Computed values

Within r²SCAN, the (310) surface of MnSc2Se4 (Fd-3m) is found to have an adsorption energy of whole H2O in r2SCAN of -1.27 eV.